In6Se5S (space group P3m1), Cl substituting for S, 1 in 4 by MS1 (remark: doubtful: it includes the strain energy of another functional's geometry) => substitution energy 0.72 eV
gamma-Nb<sub>5</sub>Si<sub>3</sub>, substitutional rhenium on the silicon site, 1 out of 12 by SevenNet-0 (machine-learned potential) => substitution energy 1.59 eV
triclinic Te<sub>8</sub>TiWZr<sub>2</sub> (space group #2), substitutional scandium on the zirconium site, 1 out of 6 by PET-MAD-S 1.6 (machine-learned potential) (remark: doubtful: it includes the strain energy of another functional's geometry) => substitution energy -0.30 eV
trigonal MoN<sub>6</sub>Ta<sub>5</sub> (space group #157), substitutional arsenic on the nitrogen site (next to 5 Ta), 1 out of 18 by SOGGA (remark: doubtful: it includes the strain energy of another functional's geometry) => substitution energy 6.19 eV
A15 Nb<sub>3</sub>Pt, substitutional zinc on the niobium site, 1 out of 24 by PET-MAD-S 1.6 (machine-learned potential) => substitution energy 0.28 eV
tetragonal HfRh<sub>4</sub>SiZn<sub>2</sub> (space group #123), substitutional gallium on the silicon site, 1 out of 4 by r²SCAN => substitution energy 0.04 eV
trigonal As<sub>2</sub>CaNi<sub>2</sub>Y (space group #164), substitutional sodium on the calcium site, 1 out of 4 by r²SCAN => substitution energy 1.78 eV
monoclinic C<sub>5</sub>Hf<sub>2</sub>Nb<sub>3</sub> (space group #12), substitutional molybdenum on the niobium site (site 1 of 2), 1 out of 9 by GGA-PBEsol => substitution energy 1.23 eV
Li2TaNbO6 (space group Pmm2), S substituting for O (next to 1 Nb), 1 in 18 by GGA-PBEsol => substitution energy 3.29 eV
monoclinic Hf<sub>5</sub>In<sub>2</sub>Nb (space group #12), substitutional zinc on the indium site, 1 out of 8 by HSE06 (remark: doubtful: it includes the strain energy of another functional's geometry) => substitution energy 0.44 eV
Mo2Ru3Co3 (space group P-6m2), Mn substituting for Mo (site 2 of 2), 1 in 6 by HSE06 => substitution energy 2.94 eV
orthorhombic Al<sub>3</sub>W (space group #25), substitutional molybdenum on the tungsten site, 1 out of 8 by HSE06 => substitution energy -0.44 eV
cubic AgPdY<sub>2</sub> (space group #225), substitutional zinc on the silver site, 1 out of 8 by GGA-PBEsol => substitution energy -0.03 eV
rhombohedral GaO<sub>8</sub>Pt<sub>3</sub> (space group #166), substitutional mercury on the gallium site, 1 out of 4 by r2SCAN+D3(BJ) => substitution energy 5.34 eV
orthorhombic Al<sub>3</sub>InN<sub>4</sub> (space group #65), substitutional scandium on the indium site, 1 out of 4 by HSE06 (remark: doubtful: it includes the strain energy of another functional's geometry) => substitution energy -5.31 eV
hexagonal CuSiY (space group #194), substitutional aluminum on the silicon site, 1 out of 8 by optPBE-vdW (remark: doubtful: it includes the strain energy of another functional's geometry) => substitution energy 0.82 eV
rhombohedral NNbTi<sub>3</sub> (space group #166), substitutional tungsten on the niobium site, 1 out of 7 by HSE06 => substitution energy 0.20 eV
hcp Ag (space group P63/mmc), Hf substituting for Ag, 1 in 36 by r²SCAN (remark: doubtful) => substitution energy 0.55 eV
MoSTe (space group P3m1), P substituting for S (site 1 of 3), 1 in 12 by rVV10 => substitution energy 1.24 eV
hexagonal BiCuSr (space group #187), substitutional tin on the bismuth site, 1 out of 8 by GGA-PBEsol => substitution energy 0.22 eV
trigonal Cd<sub>5</sub>S<sub>4</sub>Te<sub>2</sub>Zn (space group #156), substitutional phosphorus on the tellurium site (site 2 of 2), 1 out of 8 by AM05 (remark: doubtful: it includes the strain energy of another functional's geometry) => substitution energy 0.76 eV
infinite-layer CaCuO<sub>2</sub>, substitutional indium on the calcium site, 1 out of 8 by GGA-PBEsol => substitution energy 3.43 eV
hexagonal Pt<sub>2</sub>ScZn<sub>3</sub> (space group #191), substitutional hafnium on the scandium site, 1 out of 6 by r²SCAN => substitution energy 0.53 eV
tetragonal Br<sub>5</sub>Cs<sub>2</sub>SW (space group #107), substitutional phosphorus on the sulfur site, 1 out of 4 by r2SCAN+SOC (remark: doubtful: it includes the strain energy of another functional's geometry) => substitution energy 1.43 eV
LiScPdSn (space group F-43m), Ga substituting for Sn, 1 in 8 by r²SCAN => substitution energy 0.49 eV
monoclinic Cu<sub>2</sub>Se<sub>3</sub>SnTeZn (space group #8), substitutional gold on the zinc site, 1 out of 4 by GGA-PBEsol => substitution energy 1.23 eV
cubic Fe<sub>11</sub>Si<sub>5</sub> (space group #221), substitutional gallium on the iron site (next to 8 Fe), 1 out of 22 by SevenNet-0 (machine-learned potential) => substitution energy 0.16 eV
Ba2SrTeO6 (space group R-3), Na substituting for Ba, 1 in 8 by HSE06 (remark: doubtful: it includes the strain energy of another functional's geometry) => substitution energy 5.75 eV
orthorhombic AlAs<sub>3</sub>Ga<sub>3</sub>P (space group #25), substitutional zinc on the aluminum site, 1 out of 4 by WC (remark: doubtful: it includes the strain energy of another functional's geometry) => substitution energy 0.99 eV
baddeleyite-type NOTa, substitutional arsenic on the nitrogen site, 1 out of 16 by r2SCAN+SOC (remark: doubtful: it includes the strain energy of another functional's geometry) => substitution energy 6.09 eV
hexagonal Zn<sub>3</sub>Zr (space group #194), substitutional tungsten on the zirconium site, 1 out of 6 by PET-MAD-S 1.6 (machine-learned potential) => substitution energy 2.64 eV
trigonal LaPtSn (space group #157), substitutional indium on the tin site, 1 out of 9 by PET-OMat-S (machine-learned potential) => substitution energy 0.16 eV